First-principles data

Task: estimate the MACE-MPA-0 (machine-learned potential) result for Bi₄O₄SeTe [C2/m].
Answer: unit cell volume 396.4 Å³ and number of formula units Z 2

Q: What does HSE06+D3 give for AlAgCs₄Ge₂Se₈ [C2]?
A: The unit cell volume (32 atoms) is 953.6 Å³.

Task: estimate the DFT-LDA result for MnP-type chromium phosphide.
Answer: unit cell volume 91.81 Å³ and number of atoms in the cell 8

Task: estimate the r2SCAN meta-GGA result for AuLa₂LiO₆ [P2₁/c].
Answer: unit cell volume 250.8 Å³ and number of formula units Z 2

Task: estimate the r2SCAN meta-GGA result for Fe₃Tl₂S₄ [Ibam].
Answer: unit cell volume 777.6 Å³ and number of formula units Z 4

Q: What does r2SCAN meta-GGA give for barium oxide [Amm2]?
A: The unit cell volume is 239.1 Å³ and the number of formula units Z is 4.

Task: estimate the r2SCAN meta-GGA result for Hf₂Si₂AsTe [Pmma].
Answer: unit cell volume (Z = 2) 229.4 Å³

Task: estimate the DFT-LDA result for vanadium diselenide [P3̄m1] (remark: not the ground state).
Answer: unit cell volume (3 atoms) 55.61 Å³ and volume per atom 18.54 Å³